Computed values

Nb3 Os1 W1 [R-3m], (10-11)-oriented surface / r2SCAN / surface energy per unit area 3.16 J/m²
Fe4 Ga1 Ir2 Sn1 [P-4m2] / PBEsol+SOC / calculated bandgap 0.00 eV
MgBr2/CdPSe3 bilayer / r²SCAN+rVV10 with HSE06 band edges (remark: this method failed a lab check: barrier for holes) / VBM of CdPSe3 relative to MgBr2 1.83 eV
ordered InSb0.5P0.5 [P-4m2] / HSE06 / calculated bandgap 0.39 eV
Cr1 Mg1 Ni6 [P4/mmm] / r2SCAN / 3d-projected local density of states at the Fermi level per eV per chromium atom 1.09 / 3d-projected local density of states at the Fermi level per eV per nickel atom 1.04
F1 In1 S4 Sb2 [C2/m] / r²SCAN+rVV10 / elastic modulus c46 14.8 GPa
Fe5 Ga3 Sn2 [Cmcm] / r2SCAN / density 7.87 g/cc / signed distance to the hull of all other phases (positive above) 130 meV/atom / cohesive energy Ec 3.80 eV per atom / electronic DOS g(EF) 0.49 per eV per atom
ZnGe5As2 [P-4m2], temperature: 300 / r2SCAN (remark: without scattering by electrons) / largest principal value of the r2SCAN BTE lattice thermal conductivity tensor at 300 K 28.70 W/mK / mean κ_lat at 300 K with no phonon–isotope scattering (r2SCAN phonon BTE) 26.75 W/mK / r2SCAN-BTE κl ∥ a at 300 K 28.70 W/mK / phonon thermal conductivity along b at 300 K from r²SCAN Boltzmann transport calculations 28.70 W/mK / c-axis lattice thermal conductivity at 300 K from the Boltzmann transport equation with r2SCAN 17.93 W/mK
As2 Ca2 Sr1 [P-3m1] / r²SCAN+rVV10 / bulk-to-shear modulus ratio 1.74 / longitudinal sound velocity 4.56 km/s / transverse sound velocity 2.60 km/s / average sound velocity 2.89 km/s / characteristic Debye temperature Θ 276 K / κph,min 0.56 W/mK
Cd3STeSe [Cm] / PBEsol+D3(BJ) / calculated bandgap 0.26 eV
HgBeS2 [I-42d], holes / r²SCAN+SOC / peak thermoelectric power factor per relaxation time at 300 K for a thermopower magnitude of 100 μV/K or more 15 ×10¹⁰ W/(m K² s)
Cs2La2CeS6 [C2/m], at 600 K / r²SCAN+rVV10 / lattice heat conductivity 1.1 W/mK / lattice thermal conductivity κ_pure of isotopically pure material 1.1 W/mK / lattice contribution to the thermal conductivity with 100 nm grains 0.94 W/mK / phonon thermal diffusivity Dph 0.89 mm²/s / CV per unit volume 1.20 MJ/(m³ K) / heat-capacity-weighted mean anharmonic linewidth relative to frequency (%) 4.0
γ-calcium sulphate [P6_422] / r2SCAN / energy above the convex hull 13 meV/atom / cohesive energy Ec 5.11 eV per atom / density 2.55 g/cc [experiment: density 2.48 g/cm³ (β-CaSO4 III (soluble anhydrite)); CaSO4 (Cmcm): cohesive energy 2887.8 kJ/mol (298 K, standard enthalpy of atomisation)]
In5 La1 Rh6 [Cmmm] / r2SCAN / L* 77 / CIE a* 0.00 / b* value 0.00 / chroma C* 0.00
Fe3 O10 Sr4 [P-1] / r²SCAN+U / electron DOS effective mass 1.4 m₀ / Nc at 300 K 4.2e+19 cm^-3 / energy of the next same-spin conduction band above the lowest conduction band 0.06 eV / opposite-spin CB edge relative to the overall CB minimum 0.81 eV / hole effective mass 1.3 m₀ / density of states effective mass of holes 2.3 m₀
B2 Ir2 La3 N3 [I4/mmm] / r2SCAN / electric field gradient asymmetry η at the boron nucleus 0.00